When P2S3 in P21/c is calculated with r²SCAN+rVV10 shifted to the HSE06 gap, the threshold energy for direct absorption of 1 per micrometer is 3.23 eV, the calculated offset of the absorption onset above the band gap is 0.09 eV, the threshold energy for direct absorption of 10 per micrometer is 3.43 eV, the absorption coefficient at 589 nm from direct transitions is 0.00 per μm and the ideal PCE at 0.5 μm absorber thickness (direct transitions only) is 2.6 %. We ran HSE06 on Cr2 Li1 O8 Pa1 in I-4m2, #119 and found that its calculated bandgap is 2.29 eV. When Ca1 Ge1 La1 in P-62m, #189 is calculated with r2SCAN, the V_zz(Ca) is 1.68 ×10²¹ V/m², the EFG asymmetry (Ca) is 0.29, the Ca quadrupolar coupling constant C_Q (absolute value) is 1.66 MHz, the highest ν_NQR(Ca) is 0.353 MHz, the V_zz(La) is 8.43 ×10²¹ V/m² and the EFG asymmetry (La) is 0.08. We ran HSE06 on Ge1 Rh1 S1 in P2₁/c, #14 and found that its calculated lowest direct bandgap is 0.75 eV. When Ag2CuGeSe4 in I-4 is calculated with r2SCAN, the Ge 4p orbital occupancy per atom is 2.2, the Se 4p orbital occupancy per atom is 4.6 and the Se 4p-band center vs. E_F (occupied states) is -3.03 eV. We ran r²SCAN+rVV10 on NaZr2AsTe2 in R-3m and found that its heat of formation is -1.24 eV per atom. When S1 Se1 Si1 in C2/m, #12 (-1.5% (001) biaxial strain) is calculated with HSE06+D3, the lowest optical-branch frequency at the BZ center (negative for an imaginary mode) is 49.63 cm^-1. When Ga2 Mg2 S3 Se2 in P-3m1, #164 is calculated with r²SCAN+rVV10, the √⟨u²⟩ per Cartesian component for Mg at 0 K is 0.060 angstrom, the √⟨u²⟩ per Cartesian component for Ga at 0 K is 0.043 angstrom, the √⟨u²⟩ per Cartesian component for Se at 0 K is 0.042 angstrom and the √⟨u²⟩ per Cartesian component for S at 0 K is 0.052 angstrom.